DFT results

LiZn2ScS4 (Pmn21); r2SCAN+rVV10; net moment: 0.00 μB per atom
tetragonal UCaLiF₈ (I-4, no. 82); r2SCAN+U; net moment: 0.09 μB per atom
EuBe2P2 (P-3m1); r²SCAN; net moment: 1.40 μB per atom
rhombohedral TiCo₂MgO₆ (R3, no. 146); r2SCAN+U; net moment: 0.00 μB per atom
LaCo3O6 (C2/m); r2SCAN+U; net moment: 0.00 μB per atom
trigonal Al₄LuC₃N (P3m1, no. 156); r²SCAN; net moment: 0.00 μB per atom
NiPaF6 (Fm-3m); r2SCAN+U; net moment: 0.38 μB per atom
triclinic Co₂P₃O₁₀ (P-1, no. 2); r2SCAN+U; net moment: 0.00 μB per atom